Simulation summary

Crystal & Symmetry & Functional & Result \\
\hline
BiSnNb$_2$S$_4$ & P3m1 & r²SCAN+rVV10 & cell volume (Z = 1) 171.7 Å³ \\
CsCl-type RuSi & Pm-3m & RPBE & cell volume (Z = 1) 25.64 Å³ \\
ZnO & R3m & MACE-MPA-0 (machine-learned potential) & cell volume (hexagonal axes, Z = 15) 372.5 Å³; volume per atom 12.42 Å³ \\
B2 RhGa & - & r2SCAN & cell volume 27.08 Å³; number of atoms in the cell 2 \\